TASK predicts that ordered Al0.5Ga0.5PTe2Se2 in No. 1 (uniaxially strained by +1% along [100]) has a mean electron effective mass of 0.73 m_e.